- V<sub>4</sub>AlC<sub>2</sub>P (P-6m2), (0001) face, V-terminated, with C beneath and, on the other side, Al-terminated, with V beneath: r2SCAN meta-GGA avg. surface energy γ<sub>s</sub> 2.40 J/m^2, average of the principal surface stresses (mean of both faces, tension positive) 0.9 N/m
- Mg<sub>15</sub>Si (P-6m2), (10-10) face, terminated by 4 Mg, with 4 Mg and 4 Mg beneath and, on the other side, Mg<sub>3</sub>Si-terminated, with 4 Mg beneath: r2SCAN meta-GGA avg. surface energy γ<sub>s</sub> 0.67 J/m^2, average of the principal surface stresses (mean of both faces, tension positive) 0.8 N/m